First-principles data

Task: estimate the r2SCAN meta-GGA result for the (001) surface of LuRu3O9 (space group P21/m) (ending in half a plane of Ru over O).
Answer: occupied surface-state energy relative to the VBM 0.23 eV and direction-averaged surface stress (tensile positive) 0.8 N/m

Task: estimate the r²SCAN+rVV10 result for NaLiWS4 (space group Cmcm).
Answer: computed energy band gap 1.79 eV